Simulation summary

## AlRbTe2 (space group C2/c)
PBE results
ρ_calc: 3.74 g cm⁻³
decomposition energy ΔEd (compound minus competing phases): -66 meV/atom
cohesive energy: 3.07 eV/atom